compound; space group; system; theory; activation energy for migration in all three dimensions [eV]
Ruddlesden-Popper Ba₂ZrS₄; -; sulfur interstitial migration, path: the easiest that leads in all three directions; r²SCAN+rVV10 on a learned potential's paths; 0.78
Cs2UO4; I4/mmm; Cs migration by the vacancy mechanism, charge: 1, path: the easiest that leads in all three directions; r²SCAN on a learned potential's paths; 3.56